Within BLYP, delafossite CuInO2 (R-3m) is found to have a shear modulus (VRH average) of 33.80 GPa, an E_Hill of 91.64 GPa, a second-order elastic constant C11 of 149.7 GPa, a second-order elastic constant C12 of 62.19 GPa, a second-order elastic constant C13 of 76.20 GPa and a second-order elastic constant C33 of 259.3 GPa.
Within PET-OMAD-S (machine-learned potential), Ba2AsCl (R-3m, #166) is found to have a shear modulus (VRH average) of 15.66 GPa, an E_Hill of 39.27 GPa, a second-order elastic constant C11 of 51.60 GPa, a second-order elastic constant C12 of 18.17 GPa, a second-order elastic constant C13 of 17.28 GPa and a second-order elastic constant C33 of 34.71 GPa.
ordered PbTe0.25Se0.75 (Pm-3m, #221) was studied in PBE, where its shear modulus (VRH average) equals 25.64 GPa, its E_Hill equals 64.47 GPa, its mixing energy relative to PbSe and PbTe in the Fm-3m structure equals 24.96 meV/atom, its Poisson's ratio (Hill) equals 0.257, its aggregate compressional wave velocity V_P equals 3.156 km/s and its v_t (polycrystal) equals 1.805 km/s.
Within PBEsol, tetragonal InLiO2 is found to have a shear modulus (VRH average) of 56.51 GPa, an E_Hill of 143.0 GPa, a second-order elastic constant C11 of 214.7 GPa, a second-order elastic constant C12 of 123.2 GPa and a second-order elastic constant C13 of 71.29 GPa.